First-principles data

crystal	symmetry	functional	g(E_F) [per eV per atom]
tetragonal Pd6SnSbTe	I4mm	DFT-r2SCAN	0.30
orthorhombic Fr2CuCrS4	Fddd	r2SCAN+rVV10	0.49
IrCu4Zn	Cmmm	DFT-r2SCAN	0.37
tetragonal HfTi8	I4/mmm	DFT-r2SCAN	1.55
hexagonal TaNiRh	P6_3/mmc	DFT-r2SCAN	0.30
Ca2Ru5Ga9	I4/mmm	DFT-r2SCAN	0.25
Rh10BP4	R-3m	DFT-r2SCAN	0.40
Au6Zn8Ga	R-3	DFT-r2SCAN	0.26
orthorhombic Ba2YbCu4O8	Cmmm	DFT-r2SCAN	0.16
tetragonal Mg3CrPt12	P4/mmm	DFT-r2SCAN	0.89
monoclinic Nd2CoGe2	C2/m	DFT-r2SCAN	0.49
monoclinic Ba2Mo2N5	C2/m	DFT-r2SCAN	0.11